Computed values

Cu2ZnSiS3Se in Cm by r2SCAN+SOC -> cell volume 298.3 Å³, number of formula units Z 2, volume per atom 18.64 Å³
FeO in P42/mmc by MACE-MPA-0 (machine-learned potential) (remark: not the ground state) -> cell volume 53.08 Å³, number of atoms in the cell 4
LiAlSi2O6 in C222 by hybrid DFT (HSE06) -> cell volume 260.4 Å³, number of atoms in the cell 20
SnPb3Te4 in Pm-3m by PET-OMAD-S (machine-learned potential) -> cell volume 263.0 Å³, number of formula units Z 1
GaAlP2 in P-4m2 by DFT (PBEsol) -> cell volume (4 atoms) 81.19 Å³
Ta2IrCu in I4/mmm by DFT (PBEsol) -> cell volume (Z = 2) 120.6 Å³
MnCo2AgN in P4/mmm by hybrid DFT (HSE06) -> cell volume (Z = 1) 60.93 Å³
ZrW2N3 in I4/mmm by DFT (PBEsol) -> cell volume (Z = 2) 126.4 Å³